[HSE06] AlFeMn2 (P4/mmm, #123): calculated bandgap = 0.0 eV